Crystal  Symmetry  Method  Result
monoclinic Sn<sub>2</sub>Ge<sub>3</sub>C  Cm, #8  PBEsol  cell volume V 262.7 Å³; number of formula units Z 2
monoclinic BiFeCr<sub>2</sub>O<sub>8</sub>  C2/m, #12  r2SCAN+U  cell volume V (24 atoms) 260.2 Å³